First-principles data

| Compound | Space group | System | Theory | Remark | Cell volume per atom [Å3/atom] |
|---|---|---|---|---|---|
| TiV2GaC2 | P6_3/mmc | - | r2SCAN | - | 11.3 |
| Mg2TiHg | P4/mmm | - | MS2 | - | 19.0 |
| LuNbO3 | Ima2 | no spin | r2SCAN+rVV10 | - | 12.2 |
| Ti3Ag4 | I4/mmm | - | PBEsol | - | 16.4 |
| Y2RhGeSi | C2/m | - | r2SCAN | - | 20.0 |
| Ga4In2PSb5 | P3m1 | - | SCAN | - | 29.2 |
| TaTcSi | Pnma | - | r2SCAN | - | 15.0 |
| C21H17N | P-1 | - | r2SCAN+rVV10 | - | 9.3 |
| Fe3InSn2 | P6/mmm | - | SCAN | not the ground state | 17.8 |
| NiZnP2O7 | C2/m | chemically disordered alloy | r2SCAN+U | - | 10.8 |
| Fe2PaVO8 | I-4m2 | - | r2SCAN+U | - | 12.0 |
| MgPd7Sb2 | I4/mmm | - | r2SCAN | - | 17.6 |